First-principles data

## SnPdZr (Pnma)
r2SCAN meta-GGA results
density of states at the Fermi energy including spin-orbit interaction: 0.12 per eV per atom

## SnLa₂CaC (P4/mmm)
HSE06 hybrid DFT results
volume: 27 Å³/atom

## Pb₂SeO₄F₂ (C2/c), CB electrons
HSE06 + spin-orbit coupling results
peak τ-scaled power factor σS²/τ at 300 K: 18 ×10¹⁰ W/(m K² s)
peak τ-scaled power factor σS²/τ at 600 K: 33 ×10¹⁰ W/(m K² s)
peak τ-scaled power factor σS²/τ at 900 K: 40 ×10¹⁰ W/(m K² s)

## PtCuBi₂O₆ (P2₁/c)
r2SCAN meta-GGA results
calculated band gap Eg: 0.6 eV

## LaNi3CuAl (P2/m)
r2SCAN meta-GGA results
closest Ni–Al contact distance: 2.47 angstrom
Ni–Ni nearest-neighbor distance: 2.48 angstrom
closest Ni–Cu contact distance: 2.54 angstrom
closest La–Ni contact distance: 2.89 angstrom

## (Ga₀.₇₅Al₀.₂₅)₂O₃ (R-3c), random substitutional alloy
r2SCAN meta-GGA results
formation enthalpy: -2.4 eV/atom

## AlInAg₆Ba₂ (C2/m)
r2SCAN meta-GGA results
perceptual lightness L*: 84
CIELAB a*: -4
CIE b*: 9
C*: 10

## GaCdEr (P-62m)
r2SCAN meta-GGA results
position of the reflectivity dip: 560 nm
R_min at the reflectivity dip: 54 %

## CaRh2P2 (I4/mmm)
DFT (PBEsol) results
volume: 15 Å³/atom

## Ga₂FeTeO₈ (Cmmm)
HSE06 hybrid DFT results
highest Fe on-site moment magnitude within atom-centered spheres: 3.45 μ_B

## CaSr₄O₅ (I4/m)
MACE-MPA-0 (machine-learned potential) results
volume: 17 Å³/atom

## Rh₆NiFe₃ (P2₁/m)
r2SCAN meta-GGA results
total magnetic moment per atom: 0.0 μB/atom